First-principles data

Crystal; Space group; System; Theory; Remark; Result; experiment
orthorhombic La3ScMg2; Cmmm, #65; -; r²SCAN; -; volume per atom 31.6 Å³ per atom; -
BaZn2(PO4)2; P21/c; N on O's site, site 4e at 0.23 0.08 0.8; r2SCAN with HSE06 band edges; -; "0–0 transition energy for electron capture starting from charge state 0 3.22 eV; Franck–Condon shift for electron capture at charge 0 1.38 eV; mean energy of the phonons coupled to electron capture by a center of charge 0 75 meV; peak photon energy emitted if electron capture by the 0 charge state is radiative 1.84 eV; photoluminescence linewidth at 300 K for recombination of a conduction-band electron with the defect in charge state 0 0.80 eV"; -
trigonal RbVBr3; P-3c1, #165; -; r2SCAN+U+rVV10; -; "mean Bader charge on rubidium atoms 0.88 e; mean Bader charge on vanadium atoms 1.33 e; mean Bader charge on bromine atoms -0.73 e"; -
rhombohedral Ba2NCl; R-3m, #166; electrons; r2SCAN + SOC; The undoped crystal's own electrons and holes change the coefficient by 10 μV/K or more up to 10¹⁸ per cm³ at 900 K, and the second set's often at heavier doping and lower temperature too. Those values hang on the gap, and on giving electrons and holes the same relaxation time. r2SCAN usually makes a gap too narrow. HSE06 gives these bands a gap of 1.88 eV; "peak thermoelectric power factor per relaxation time at 300 K 11 ×10¹⁰ W/(m K² s); peak thermoelectric power factor per relaxation time at 600 K 31 ×10¹⁰ W/(m K² s); peak thermoelectric power factor per relaxation time at 900 K 56 ×10¹⁰ W/(m K² s)"; -
rhombohedral ordered Cd0.5Zn0.5Te; R3m, #160; electrons; r2SCAN + SOC; -; largest ratio of power factor to scattering time at 900 K with a thermopower of at least 100 μV/K in magnitude 6.6 ×10¹⁰ W/(m K² s); -
orthorhombic Y2CoCuAl4; Amm2, #38; -; r²SCAN; -; "average volume of yttrium atoms by Bader partitioning 16.2 Å^3; average volume of cobalt atoms by Bader partitioning 28.1 Å^3; average volume of copper atoms by Bader partitioning 25.8 Å^3; average volume of aluminum atoms by Bader partitioning 14.3 Å^3"; -
monoclinic PbCe2Si2S8; Cc, #9; -; r²SCAN; -; net spin moment 0.00 Bohr magnetons per atom; -
ZnTaNbO6; P21212; -; r²SCAN; -; specific heat capacity at constant volume cV (T = 298 K) 0.389 kJ/(kg K); -
rock salt barium oxide; Fm-3m, #225; -; r²SCAN; -; volume per atom 21.3 Å³ per atom; -
monoclinic gold monosulfide (AuS); C2/m, #12; -; r2SCAN+rVV10; -; "bulk modulus divided by modulus of rigidity 2.32; longitudinal wave speed cL 2.57 km/s; shear-wave speed cs 1.35 km/s; Debye-averaged speed of sound 1.51 km/s; Debye temperature θD 162 K; amorphous limit of the lattice thermal conductivity 0.38 W m-1 K-1"; -
Ti2N2O; I4/mmm; -; PBEsol; doubtful; CBM effective mass 0.24 m_e; -
hexagonal Sc6CoAl2; P-62m, #189; (0001) surface plane, terminated by Sc3Co over Sc3Al2; r²SCAN; -; workfunction 2.95 eV; -
3C-silicon carbide; F-43m, #216; Cu_i; HSE06; -; (+1/0) level's depth below the conduction band minimum 0.04 eV; -
monoclinic SrSc2Se4; P2/m, #10; -; r2SCAN+rVV10; -; ΔEf -2.07 eV per atom; -
trigonal ordered Hg0.8Cd0.2Te; P3m1, #156; -; r2SCAN+rVV10; -; net spin moment 0.00 Bohr magnetons per atom; -
Sr2HgOsO6; R3; -; r²SCAN; -; CBM effective mass 9.30 m_e; -
C15 NbCr2; -; under biaxial strain of +1.5% in the (001) plane, other dimensions fixed; r²SCAN; without LO-TO splitting; maximum zone-center phonon frequency (no LO-TO splitting) 385 cm-1; -
monoclinic ZrTe3(001) contact on tetragonal PbTiO3(100); -; -; r2SCAN+rVV10 with HSE06 band edges; this method failed a lab check: a barrier's change between two metals on one substrate; "n-type SBH 2.27 eV; p-type SBH 0.591 eV"; -
Ra2PbF6; Immm; -; r²SCAN; -; energy offset between the first and second valence bands 1.14 eV; -
Pb2ScInS5; Cmc21; -; r²SCAN; -; "nearest-neighbour bond length d(In–S) 2.40 Å; nearest-neighbour bond length d(Sc–S) 2.54 Å; nearest-neighbour bond length d(Pb–S) 2.78 Å"; -
monoclinic GaAl3P2Sb2; Cm, #8; -; WC; doubtful; CBM effective mass 0.16 m_e; -
Zr4AgZn; P4/mmm; -; r²SCAN; -; "4d-projected local density of states at the Fermi level per eV per zirconium atom 0.86; 4d-projected local density of states at the Fermi level per eV per silver atom 0.044; 3d-projected local density of states at the Fermi level per eV per zinc atom 0.016"; -
LaAl3Si; I4mm; In substituting for Al (5-fold site), 1 in 15; PBEsol; -; substitution energy 0.35 eV; -
C2H6Br2S; P21/c; -; r2SCAN+rVV10; -; bulk modulus K 11 GPa; -
kieserite (MgSO4·H2O); -; -; r²SCAN; -; "energy above the hull (EAH) 0.0 meV per atom; cohesive energy Ec 4.41 eV per atom; D_calc 2.58 g/cc"; density = 2.571 g/cm³ (kieserite, X-ray)
tetragonal Mg2Zr2Sc; I4/mmm, #139; -; LDA; -; N(E) within ~0.2 eV of EF 0.809 states/eV per atom; -
tetragonal VCrMn; I4mm, #107; -; r²SCAN; -; volume per atom 13.3 Å³ per atom; -
tetragonal Cs3Mn3InAsF9; P-42_1m, #113; -; r²SCAN; -; calculated Eg 1.35 eV; -
Ho2Se3; Fddd; at 300 K; r2SCAN+rVV10; -; "a-axis phonon thermal conductivity κph 2.9 W m-1 K-1; κph ∥ b 2.8 W m-1 K-1; lattice thermal conductivity along [001] 2.8 W m-1 K-1"; -
hexagonal Ba2Zn2Sb2O; P6_3/mmc, #194; electrons; r2SCAN + SOC; The undoped crystal's own electrons and holes change the coefficient by 10 μV/K or more up to 10¹⁸ per cm³ at 900 K, and the second set's often at heavier doping and lower temperature too. Those values hang on the gap, and on giving electrons and holes the same relaxation time. r2SCAN usually makes a gap too narrow. HSE06 gives these bands a gap of 0.85 eV; "S at carrier concentration 1e+18 cm⁻³ and T = 300 K -479 μV K⁻¹; S at carrier concentration 1e+19 cm⁻³ and T = 300 K -284 μV K⁻¹; S at carrier concentration 1e+20 cm⁻³ and T = 300 K -113 μV K⁻¹; S at carrier concentration 1e+21 cm⁻³ and T = 300 K -31 μV K⁻¹"; -
Ca2SnP; Cmcm; -; r2SCAN+rVV10; -; maximum ρλ over the transport axes 477 ×10⁻¹⁶ Ω m²; -
orthorhombic YTiP; Pnma, #62; -; r²SCAN; -; "P-site Vzz 1.30 ×10²¹ V/m²; EFG asymmetry (P) 0.89"; -